We ran rigid-ion Morse (force field) on CoO (I-4m2) (remark: doubtful) and found that its conventional cell volume (4 atoms) is 48.05 Å³.
When tetragonal Fe6Cu3PdNi2 (P4/mmm, No. 123) is calculated with r²SCAN, the conventional cell volume (Z = 1) is 143.2 Å³ and the volume per atom is 11.93 Å³.
When tetragonal LuNiGa5 (P4/mmm, No. 123) is calculated with HSE12s, the conventional cell volume is 118.3 Å³ and the number of atoms in the cell is 7.
When orthorhombic Ti2V2Cr (Fmmm, No. 69) is calculated with GGA-PBEsol, the conventional cell volume (20 atoms) is 278.4 Å³ and the volume per atom is 13.92 Å³.
When trigonal MgIr2Sn2 (P-3m1, No. 164) is calculated with GGA-PBEsol, the conventional cell volume (5 atoms) is 93.19 Å³ and the volume per atom is 18.64 Å³.
When orthorhombic Sc6Rh5Zn (Immm, No. 71) is calculated with r²SCAN, the conventional cell volume is 404.2 Å³, the number of atoms in the cell is 24 and the volume per atom is 16.84 Å³.
We ran GGA-PBEsol on tetragonal Hf2Si (I4/mcm, No. 140) and found that its conventional cell volume (12 atoms) is 217.7 Å³.
When wurtzite ZnTe (P63mc) is calculated with r2SCAN+D3(BJ), the conventional cell volume is 112.2 Å³ and the number of formula units Z is 2.
When tetragonal YBi2O4Cl (P4/mmm, No. 123) is calculated with r2SCAN+U, the conventional cell volume (8 atoms) is 133.8 Å³ and the volume per atom is 16.73 Å³.
When Cd2MnO3 (P63mc) is calculated with r²SCAN (remark: not the ground state), the conventional cell volume is 182.6 Å³, the number of atoms in the cell is 12 and the volume per atom is 15.22 Å³.
When orthorhombic Pd4Si (Cmmm, No. 65) is calculated with PET-OMat-S (machine-learned potential), the conventional cell volume is 155.5 Å³ and the number of atoms in the cell is 10.
We ran SevenNet-0 (machine-learned potential) on trigonal SrMgO2 (P3_121, No. 152) and found that its conventional cell volume is 190.0 Å³, its number of formula units Z is 3 and its volume per atom is 15.84 Å³.
When LiLuS2 (R-3m) is calculated with r2SCAN+D4, the conventional cell volume (hexagonal axes) is 229.9 Å³ and the number of formula units Z is 3.
We ran GGA-PBEsol on Ti2HfZn (I4/mmm) and found that its conventional cell volume is 134.7 Å³ and its number of atoms in the cell is 8.
When tetragonal TaNbS8 (P422, No. 89) is calculated with PET-MAD-S 1.6 (machine-learned potential), the conventional cell volume is 188.1 Å³, the number of formula units Z is 1 and the volume per atom is 18.81 Å³.
We ran r2SCAN+U on CoHf2O5 (Cc) and found that its conventional cell volume is 393.0 Å³ and its number of atoms in the cell is 32.
We ran rev-vdW-DF2 on orthorhombic Pd2S3 (Pmmn, No. 59) and found that its conventional cell volume (10 atoms) is 213.1 Å³.
When trigonal TaMn3Ge2C2 (P3m1, No. 156) is calculated with r2SCAN+rVV10, the conventional cell volume is 95.12 Å³ and the number of atoms in the cell is 8.
We ran GGA-PBEsol on Rb5CuSb2 (R-3m) and found that its conventional cell volume (hexagonal axes) is 928.3 Å³ and its number of formula units Z is 3.
We ran PBE+U on orthorhombic EuPtCl4 (Pbcn, No. 60) and found that its conventional cell volume (24 atoms) is 621.4 Å³.
When Nb5Te4 (I4/m) is calculated with r²SCAN, the conventional cell volume is 430.4 Å³, the number of formula units Z is 2 and the volume per atom is 23.91 Å³.
We ran GGA-PBEsol on trigonal Gd2Pd6In (P-3m1, No. 164) and found that its conventional cell volume (9 atoms) is 166.7 Å³.
We ran r2SCAN+U+rVV10 on LiTi2Cl6 (P-1) and found that its conventional cell volume is 197.9 Å³ and its number of atoms in the cell is 9.
When Tl2MgSc4S8 (P2/m) is calculated with r2SCAN+rVV10, the conventional cell volume (Z = 1) is 323.2 Å³.
We ran r²SCAN on tetragonal MnRhAl2 (P4/mmm, No. 123) and found that its conventional cell volume is 53.64 Å³, its number of atoms in the cell is 4 and its volume per atom is 13.41 Å³.
When Zn3InSe3S (P4/mmm) is calculated with GGA-PBEsol, the conventional cell volume (8 atoms) is 153.4 Å³.
We ran r²SCAN on trigonal InSbTeO6 (P312, No. 149) and found that its conventional cell volume is 147.3 Å³ and its number of atoms in the cell is 9.
When trigonal ordered In0.5Ga0.5S0.5Te0.5 (P-3m1, No. 164) is calculated with rVV10, the conventional cell volume is 234.3 Å³, the number of atoms in the cell is 8 and the volume per atom is 29.28 Å³.
We ran r²SCAN on monoclinic CsHS3 (P2_1, No. 4) and found that its conventional cell volume is 281.6 Å³, its number of formula units Z is 2 and its volume per atom is 28.16 Å³.
We ran MACE-MPA-0 (machine-learned potential) on tetragonal LaNbVSi2C (P4/mmm, No. 123) and found that its conventional cell volume (Z = 4) is 401.3 Å³ and its volume per atom is 16.72 Å³.
We ran r²SCAN on cubic Sc2RuPt (Fm-3m, No. 225) and found that its conventional cell volume is 268.6 Å³, its number of atoms in the cell is 16 and its volume per atom is 16.79 Å³.
When rhombohedral Rb2Ca(CO3)2 (R-3m, No. 166) is calculated with r2SCAN+rVV10, the conventional cell volume (hexagonal axes) is 470.2 Å³, the number of formula units Z is 3 and the volume per atom is 14.25 Å³.